Simulation summary

rSCAN predicts that tetragonal RbNaH2Cl4 (I422) has a cell volume V of 365.3 Å³ and a number of formula units Z of 2.

r²SCAN predicts that hexagonal PtCu6Al (P-6m2) has a unit cell volume of 98.80 Å³ and a number of atoms in the cell of 8.

r²SCAN gives hexagonal Cd3ZnCr8S16 (P63mc) a cell volume of 1064 Å³ and a number of formula units Z of 2.

r²SCAN gives orthorhombic HgO a unit-cell volume of 133.9 Å³ and a number of formula units Z of 4.

r²SCAN gives tetragonal BaZrN2 (I-42d) a unit cell volume (Z = 4) of 310.9 Å³.

r²SCAN gives orthorhombic Cu2ZnIn2S5 (C2221) a unit cell volume of 834.8 Å³ and a number of atoms in the cell of 40.

GGA-PBEsol predicts that rhombohedral Zn2CrAl3O8 (R-3m) has a unit cell volume (hexagonal axes) of 405.8 Å³ and a number of atoms in the cell of 42.

r²SCAN predicts that monoclinic LiCa2Ge2 (C2/m) has a conventional cell volume of 458.8 Å³ and a number of atoms in the cell of 20.

GGA-PBEsol gives triclinic KCdGaTe3 (P1) a unit-cell volume (Z = 1) of 224.4 Å³ and a volume per atom of 37.40 Å³.

PBEsol+D3(BJ) gives tetragonal BaN2 (I4/mmm) a unit-cell volume of 104.8 Å³ and a number of atoms in the cell of 6.

optB88-vdW gives K2LiSb (F-43m) a cell volume of 479.9 Å³ and a number of formula units Z of 4.

r²SCAN predicts that orthorhombic KV4O10 (Cmcm) has a volume of the conventional unit cell of 795.0 Å³ and a number of atoms in the cell of 60.